Calculated properties

* Be(H2PO2)2 [P41212], O vacancy, site 8b at 0.06 0.71 0.97, in equilibrium with the phases into which the crystal would decompose: r2SCAN+rVV10 with HSE06 band edges (remark: further charges may be stable) defect formation energy ΔHD,q (q = +2, EF = EV) -3.77 eV, defect formation energy ΔHD,q (q = +1, EF = EV) -0.61 eV, defect formation energy ΔHD,q (q = 0, EF = EV) 1.33 eV
* orthorhombic Nb₂Bi₂SrO₉, fluorine at the oxygen position, 4a site (0, 0.3, 0.46), most favorable growth conditions for the defect: r2SCAN with HSE06 band edges (remark: further charges may be stable) defect formation energy ΔHD,q (q = +1, EF = EV) -2.50 eV, defect formation energy ΔHD,q (q = 0, EF = EV) 0.90 eV